Simulation summary

tetragonal Mg2GaBi (space group P4/mmm, no. 123) | DFT (r2SCAN) | field gradient Vzz (Mg) 0.07 ×10²¹ V/m² | field gradient's asymmetry (Mg) 0.76 | quadrupole coupling size (Mg) 0.346 MHz | highest NQR line (Mg) 0.095 MHz | field gradient Vzz (Ga) -5.20 ×10²¹ V/m² | field gradient's asymmetry (Ga) 0.00
trigonal Au6In2Ga (space group P-3m1, no. 164) | DFT (r2SCAN) | field gradient Vzz (In) 22.6 ×10²¹ V/m² | field gradient's asymmetry (In) 0.00 | quadrupole coupling size (In) 422 MHz | highest NQR line (In) 70.3 MHz | field gradient Vzz (Ga) -12.0 ×10²¹ V/m² | field gradient's asymmetry (Ga) 0.00
orthorhombic ScHfIn2 (space group Cmmm, no. 65) | DFT (r2SCAN) | field gradient Vzz (Sc) -1.79 ×10²¹ V/m² | field gradient's asymmetry (Sc) 0.88 | quadrupole coupling size (Sc) 9.51 MHz | highest NQR line (Sc) 1.87 MHz | field gradient Vzz (Hf) -12.8 ×10²¹ V/m² | field gradient's asymmetry (Hf) 0.72
LaPt2Ga (space group P63/mmc) | DFT (r2SCAN) | field gradient Vzz (La) -10.4 ×10²¹ V/m² | field gradient's asymmetry (La) 0.00 | quadrupole coupling size (La) 51.7 MHz | highest NQR line (La) 11.1 MHz | field gradient Vzz (Ga) 8.53 ×10²¹ V/m² | field gradient's asymmetry (Ga) 0.00
monoclinic KNp4O12 (space group C2/m, no. 12) | r²SCAN+U | field gradient Vzz (K) 0.62 ×10²¹ V/m² | field gradient's asymmetry (K) 0.60 | quadrupole coupling size (K) 0.902 MHz | highest NQR line (K) 0.478 MHz
Cu4Te3S (space group Pmn21) | DFT (r2SCAN) | field gradient Vzz (S) -1.34 ×10²¹ V/m² | field gradient's asymmetry (S) 0.43 | quadrupole coupling size (S) 2.24 MHz | highest NQR line (S) 1.15 MHz
monoclinic CdPdH2F8 (space group C2/m, no. 12) | r²SCAN+rVV10 | field gradient Vzz (Cd) -10.2 ×10²¹ V/m² | field gradient's asymmetry (Cd) 0.14 | field gradient Vzz (H) 2.25 ×10²¹ V/m² | field gradient's asymmetry (H) 0.07 | quadrupole coupling size (H) 0.156 MHz | highest NQR line (H) 0.120 MHz
monoclinic Cu2S (space group P21, no. 4) | DFT (r2SCAN) | field gradient Vzz (S) -1.23 ×10²¹ V/m² | field gradient's asymmetry (S) 0.25 | quadrupole coupling size (S) 2.06 MHz | highest NQR line (S) 1.04 MHz
trigonal ordered Ba0.5Ca0.5GaAl (space group P-3m1, no. 164) | DFT (r2SCAN) | field gradient Vzz (Al) 2.31 ×10²¹ V/m² | field gradient's asymmetry (Al) 0.00 | quadrupole coupling size (Al) 8.19 MHz | highest NQR line (Al) 2.46 MHz
triclinic ordered LaSe1.75S0.25 (space group P1, no. 1) | r²SCAN+rVV10 | field gradient Vzz (S) -2.78 ×10²¹ V/m² | field gradient's asymmetry (S) 0.71 | quadrupole coupling size (S) 4.66 MHz | highest NQR line (S) 2.52 MHz
monoclinic NaCaGeO3(OH) (space group P21, no. 4) | DFT (r2SCAN) | field gradient Vzz (Na) 2.03 ×10²¹ V/m² | field gradient's asymmetry (Na) 0.45 | quadrupole coupling size (Na) 5.10 MHz | highest NQR line (Na) 2.63 MHz | field gradient Vzz (Ca) -1.66 ×10²¹ V/m² | field gradient's asymmetry (Ca) 0.41
monoclinic RbInSb (space group C2/m, no. 12) | r²SCAN+rVV10 | field gradient Vzz (Rb) 1.27 ×10²¹ V/m² | field gradient's asymmetry (Rb) 0.18 | quadrupole coupling size (Rb) 4.09 MHz | highest NQR line (Rb) 2.05 MHz | field gradient Vzz (In) 4.57 ×10²¹ V/m² | field gradient's asymmetry (In) 0.96